Calculated properties

Q: What does DFT (r2SCAN) give for Al2PbAs2S [P63mc]?
A: The density is 5.04 g/cm^3 and the crystal binding energy relative to isolated atoms is 3.73 eV/atom.